Calculated properties

r2SCAN+rVV10 run on Rb2CrNp2S6 (space group C2/m) finished: site moments (Cr) = 2.91 μB, site moments (Np) = 3.30 μB
r2SCAN+rVV10 run on thallium cerium bismuth sulfide (Tl3CeBi2S6) (space group C2/m) finished: site moments (Ce) = 1.00 μB